formula; space group; case; functional; result
C12H14CoLiN10O2; C2/c; -; r²SCAN+rVV10; "Vzz(Li) -0.084 ×10²¹ V/m²; EFG asymmetry (Li) 0.95; magnitude of the Li quadrupole coupling constant 0.081 MHz; highest-frequency Li NQR line 0.046 MHz; Vzz(Co) 0.65 ×10²¹ V/m²; EFG asymmetry (Co) 0.52"
orthorhombic lutetium molybdate; -; vacancy on the O sublattice, Wyckoff position 8d at (0.24, 0.32, 0.48); r²SCAN with HSE06 band edges; "(1+/2+) defect level above the top of the valence band 3.47 eV; (1+/2+) defect level below the bottom of the conduction band 2.02 eV; (0/1+) defect level above the top of the valence band 3.88 eV; donor ionization energy (0/1+) 1.60 eV"